First-principles data

Ni4Al (space group I4/m) / r²SCAN / Ni local moment: 0.43 μB
NpHI₂ (space group Cm) / r2SCAN+rVV10 / net magnetization: 0.00 μ_B/atom